We ran r²SCAN on Li3CrU3S8 (space group R-3m) and found that its energy above the convex hull is 53 meV/atom, its E_coh per atom is 4.84 eV per atom, its density of states at the Fermi level is 0.20 per eV per atom, its bare electronic specific heat coefficient γ is 7.0 mJ/(mol K²), its ρ_calc is 5.40 g/cm3 and its formation energy E_f calculated with spin–orbit coupling (SOC) is -1.613 eV per atom.
We ran r²SCAN on FeRhPt (space group Cmcm) and found that its energy above the convex hull is 54 meV/atom, its E_coh per atom is 5.47 eV per atom, its density of states at the Fermi level is 0.62 per eV per atom, its bare electronic specific heat coefficient γ is 4.38 mJ/(mol K²), its ρ_calc is 13.96 g/cm3 and its formation energy E_f calculated with spin–orbit coupling (SOC) is -0.198 eV per atom.
When Ca6Pt3Ag (space group P2_1/m) is calculated with r²SCAN, the energy above the convex hull is 86 meV/atom, the E_coh per atom is 3.92 eV per atom, the density of states at the Fermi level is 0.47 per eV per atom, the bare electronic specific heat coefficient γ is 11.0 mJ/(mol K²), the ρ_calc is 5.73 g/cm3 and the formation energy E_f calculated with spin–orbit coupling (SOC) is -0.642 eV per atom.
When PdRhO4 (space group Fdd2) is calculated with r²SCAN, the energy above the convex hull is 10 meV/atom, the E_coh per atom is 4.18 eV per atom, the density of states at the Fermi level is 0.19 per eV per atom, the bare electronic specific heat coefficient γ is 2.70 mJ/(mol K²) and the ρ_calc is 7.27 g/cm3.
We ran r²SCAN on CaPdP (space group P-6m2) and found that its energy above the convex hull is 11 meV/atom, its E_coh per atom is 4.31 eV per atom, its density of states at the Fermi level is 0.47 per eV per atom, its bare electronic specific heat coefficient γ is 3.30 mJ/(mol K²) and its ρ_calc is 4.95 g/cm3.
We ran r2SCAN+rVV10 on La2NiP (space group Cmcm) and found that its energy above the convex hull is 45 meV/atom, its E_coh per atom is 5.22 eV per atom, its density of states at the Fermi level is 0.56 per eV per atom, its bare electronic specific heat coefficient γ is 5.28 mJ/(mol K²) and its ρ_calc is 5.86 g/cm3.
When Ta2Be3Al (space group P6_3/mmc) is calculated with r²SCAN, the energy above the convex hull is 0.0 meV/atom, the E_coh per atom is 5.47 eV per atom, the density of states at the Fermi level is 0.53 per eV per atom, the bare electronic specific heat coefficient γ is 7.56 mJ/(mol K²), the ρ_calc is 9.21 g/cm3 and the formation energy E_f calculated with spin–orbit coupling (SOC) is -0.322 eV per atom.
We ran r²SCAN on Ca3Ni8Ga (space group R3m) and found that its energy above the convex hull is 67 meV/atom, its E_coh per atom is 4.00 eV per atom, its density of states at the Fermi level is 0.55 per eV per atom, its bare electronic specific heat coefficient γ is 15.7 mJ/(mol K²) and its ρ_calc is 6.43 g/cm3.
When ZrFeCoP2 (space group I-4m2) is calculated with r²SCAN, the energy above the convex hull is 63 meV/atom, the E_coh per atom is 5.21 eV per atom, the density of states at the Fermi level is 0.48 per eV per atom, the bare electronic specific heat coefficient γ is 5.65 mJ/(mol K²) and the ρ_calc is 6.95 g/cm3.
We ran r²SCAN on CoPt5Sb (space group P4/mmm) and found that its energy above the convex hull is 4 meV/atom, its E_coh per atom is 5.31 eV per atom, its density of states at the Fermi level is 0.46 per eV per atom, its bare electronic specific heat coefficient γ is 7.56 mJ/(mol K²), its ρ_calc is 16.53 g/cm3 and its formation energy E_f calculated with spin–orbit coupling (SOC) is -0.184 eV per atom.
When Ca2MgNi3As4 (space group P-4m2) is calculated with r²SCAN, the energy above the convex hull is 81 meV/atom, the E_coh per atom is 3.88 eV per atom, the density of states at the Fermi level is 0.35 per eV per atom, the bare electronic specific heat coefficient γ is 8.3 mJ/(mol K²) and the ρ_calc is 5.54 g/cm3.
We ran r2SCAN+rVV10 on Ba2RhGa (space group R3m) and found that its energy above the convex hull is 22 meV/atom, its E_coh per atom is 3.79 eV per atom, its density of states at the Fermi level is 0.95 per eV per atom, its bare electronic specific heat coefficient γ is 8.96 mJ/(mol K²) and its ρ_calc is 5.09 g/cm3.
We ran r²SCAN on Ca2Au5Al3 (space group Cmc2_1) and found that its energy above the convex hull is 84 meV/atom, its E_coh per atom is 3.82 eV per atom, its density of states at the Fermi level is 0.35 per eV per atom, its bare electronic specific heat coefficient γ is 8.3 mJ/(mol K²), its ρ_calc is 9.72 g/cm3 and its formation energy E_f calculated with spin–orbit coupling (SOC) is -0.632 eV per atom.
When Ca5PtAg4 (space group P4/mmm) is calculated with r²SCAN, the energy above the convex hull is 36 meV/atom, the E_coh per atom is 3.18 eV per atom, the density of states at the Fermi level is 0.63 per eV per atom, the bare electronic specific heat coefficient γ is 14.8 mJ/(mol K²), the ρ_calc is 5.72 g/cm3 and the formation energy E_f calculated with spin–orbit coupling (SOC) is -0.406 eV per atom.
When PaPd6In (space group P4/mmm) is calculated with r²SCAN, the energy above the convex hull is 0.0 meV/atom, the E_coh per atom is 4.89 eV per atom, the density of states at the Fermi level is 0.14 per eV per atom, the bare electronic specific heat coefficient γ is 2.72 mJ/(mol K²), the ρ_calc is 12.22 g/cm3 and the formation energy E_f calculated with spin–orbit coupling (SOC) is -0.734 eV per atom.
When Cs3Sr2CeSe6 (space group C2/m) is calculated with r2SCAN+rVV10, the energy above the convex hull is 96 meV/atom, the E_coh per atom is 4.00 eV per atom, the density of states at the Fermi level is 0.87 per eV per atom, the bare electronic specific heat coefficient γ is 24.5 mJ/(mol K²) and the ρ_calc is 4.62 g/cm3.